Compound & Symmetry & System & Functional & Result \\
\hline
AlAuSe$_{2}$ & Ibam, #72 & point defect Br$_{\mathrm{Se}}$, defect formation energy minimized over growth conditions & r²SCAN+rVV10 with HSE06 band edges & E$_{form}$ (E$_{F}$ at midgap) 2.03 eV \\
BiZn$_{2}$Sc$_{5}$ & I4/mcm, #140 & - & DFT (r2SCAN) & shear elastic modulus 43.2 GPa; E 108 GPa; ν 0.25; density ρ 5.40 g/cm^3; B 72.5 GPa; A$_{U}$ 0.64 \\